DFT results

| Crystal | Space group | Theory | E_coh per atom [eV per atom] | Theoretical density [g/cm³] | E_form (SOC) [eV per atom] |
|---|---|---|---|---|---|
| trigonal ThIBr | No. 156 | r2SCAN+rVV10 | 4.52 | 7.46 | -1.413 |